Computed values

With DFT-r2SCAN, we obtain for TaNi₁₂Si₃ (P4/mmm) an energy above the convex hull of 10 meV per atom, a cohesive energy of the solid of 5.27 eV atom⁻¹, a density of states at the Fermi energy of 0.21 per eV per atom, a Sommerfeld constant without mass enhancement of 8.0 mJ/(mol K²), a mass per unit volume of 9.30 g/cc and a SOC-corrected formation energy of -0.404 eV atom⁻¹.